First-principles data

When HgMg (R-3m) is calculated with DFT (PBE), the unit cell volume (hexagonal axes) is 136.8 Å³ and the number of formula units Z is 3. We ran DFT (PBE) on Ti<sub>2</sub>CsSe<sub>4</sub> (R-3m) and found that its conventional cell volume (hexagonal axes) is 1216 Å³, its number of formula units Z is 6 and its volume per atom is 28.95 Å³. We ran PBE+D3(BJ) on HfGeS<sub>3</sub>Se (P3m1) and found that its unit-cell volume (Z = 1) is 127.2 Å³. When HfCu<sub>2</sub>Te<sub>3</sub> (P2<sub>1</sub>/m) is calculated with rVV10, the volume of the unit cell (12 atoms) is 315.3 Å³. When Nb<sub>4</sub>Se<sub>3</sub>S<sub>3</sub> (Pm) is calculated with DFT (PBEsol), the cell volume V is 184.5 Å³ and the number of formula units Z is 1. When Zn2TiO4 (P4322) is calculated with PET-OMat-S (machine-learned potential), the volume of the conventional unit cell is 314.1 Å³ and the number of formula units Z is 4. When ε-InSe (P-6m2) is calculated with PBE+D3(BJ), the cell volume V (8 atoms) is 234.6 Å³ and the volume per atom is 29.32 Å³. We ran DFT (r2SCAN) on CrAl<sub>2</sub>Bi<sub>8</sub>Si<sub>9</sub>O<sub>36</sub> (P1) and found that its volume of the unit cell is 789.0 Å³ and its number of formula units Z is 1.